- orthorhombic Cd2SnO4 (Pbam, no. 55), beryllium on the tin site, 1 in 4: PBEsol net spin moment of the cell 2 μB, largest spin moment on one atom 0.493 μB
- monoclinic KLiPO3F·H2O (P21/c, no. 14), at 300 K: r2SCAN median speed (heat carriers) 2.3 km/s
- orthorhombic Mg2ZnSe2S (Cmc21, no. 36), sulfur vacancy, in the growth that favours it most: r2SCAN with HSE06 band edges formation energy with Fermi level in mid gap 2.23 eV
- orthorhombic K2CuMgBr5 (Cmc21, no. 36): r2SCAN+rVV10 energy above hull 18 meV/atom, cohesive energy 3.21 eV/atom, density 3.75 g/cm³
- orthorhombic Hf2ZnC (Cmcm, no. 63): PET-OMAD-S (machine-learned potential) volume 15 Å³/atom
- monoclinic Cu2MgSiSe2S2 (C2, no. 5), holes: HSE06 + spin-orbit coupling Seebeck coefficient at 300 K (doping 1e+18 per cm³) 556 μV/K, Seebeck coefficient at 300 K (doping 1e+19 per cm³) 362 μV/K, Seebeck coefficient at 300 K (doping 1e+20 per cm³) 191 μV/K, Seebeck coefficient at 300 K (doping 1e+21 per cm³) 93 μV/K
- α-KErW2O8: r2SCAN rms displacement along one axis at 298 K (K) 0.118 Å, rms displacement along one axis at 298 K (Er) 0.071 Å, rms displacement along one axis at 298 K (W) 0.064 Å, rms displacement along one axis at 298 K (O) 0.089 Å
- Al2SnAs2 (R3m): r2SCAN+rVV10 energy of formation -0.4 eV/atom